Simulation summary

Sc3InAl2N6 (space group P3m1, trigonal)
functional: DFT-PBEsol
volume of the unit cell (Z = 1): 125.4 Å³